DFT results

Formula & Symmetry & Method & Resistivity × MFP, worst axis [×10⁻¹⁶ Ω m²] & Charge-current spin polarization P$_{j}$ [%] \\
\hline
Ti$_{3}$Co$_{2}$Ga & P4/mmm & r²SCAN & 19.8 & 40 \\